C2H2K2N8O5 (Pnna, orthorhombic) was studied in r²SCAN+rVV10 shifted to the HSE06 gap, where its refractive index at long wavelengths equals 1.85, its electronic permittivity equals 3.43, its refractive index at 589 nm equals 1.97, its birefringence at long wavelengths equals 0.097, its birefringence at 589 nm equals 0.138 and its onset of direct absorption at 1 per μm equals 2.56 eV.
LiO8W2Yb (P2/c, monoclinic) was studied in r²SCAN shifted to the HSE06 gap, where its refractive index at long wavelengths equals 1.94, its electronic permittivity equals 3.76, its refractive index at 589 nm equals 1.96, its birefringence at long wavelengths equals 0.084, its birefringence at 589 nm equals 0.089 and its Abbe number equals 54.
Cr2FeO24P6Ti3 (P1, triclinic) was studied in r²SCAN+U shifted to the HSE06 gap, where its refractive index at long wavelengths equals 1.97, its electronic permittivity equals 3.87, its refractive index at 589 nm equals 1.88, its birefringence at long wavelengths equals 0.181, its birefringence at 589 nm equals 0.066 and its onset of direct absorption at 1 per μm equals 1.04 eV.
Experiment gives Bi2VO5.5 (alloy) a refractive index of 2.42 (visible range, exact wavelength not stated; sol-gel film annealed at 650 C, spectroscopic ellipsometry). Bi4O11V2 (P1, triclinic) was studied in r²SCAN shifted to the HSE06 gap + SOC, where its refractive index at long wavelengths equals 2.13, its electronic permittivity equals 4.55, its refractive index at 589 nm equals 2.22, its birefringence at long wavelengths equals 0.094, its birefringence at 589 nm equals 0.107 and its Abbe number equals 18.
Within r²SCAN+rVV10 shifted to the HSE06 gap, InS3Y (Ama2, orthorhombic) is found to have a refractive index at long wavelengths of 2.28, an electronic permittivity of 5.20, a refractive index at 589 nm of 2.41, a birefringence at long wavelengths of 0.125, a birefringence at 589 nm of 0.147 and a Abbe number of 13.
Within r²SCAN+U shifted to the HSE06 gap, La2ScTiO6 (P21/c) is found to have a refractive index at long wavelengths of 2.17, an electronic permittivity of 4.72, a refractive index at 589 nm of 2.30, a birefringence at long wavelengths of 0.024, a birefringence at 589 nm of 0.052 and an onset of direct absorption at 1 per μm of 2.37 eV.
Ag2HfS3 (Cmce, orthorhombic) was studied in r²SCAN shifted to the HSE06 gap, where its refractive index at long wavelengths equals 2.88, its electronic permittivity equals 8.27, its refractive index at 589 nm equals 3.28, its birefringence at long wavelengths equals 0.164, its birefringence at 589 nm equals 0.320 and its onset of direct absorption at 1 per μm equals 2.31 eV.
Within r²SCAN shifted to the HSE06 gap, Fr2Np3O14Te2 (P-1, triclinic) is found to have a refractive index at long wavelengths of 1.83, an electronic permittivity of 3.36, a refractive index at 589 nm of 1.87, a birefringence at long wavelengths of 0.084, a birefringence at 589 nm of 0.093 and a Abbe number of 30.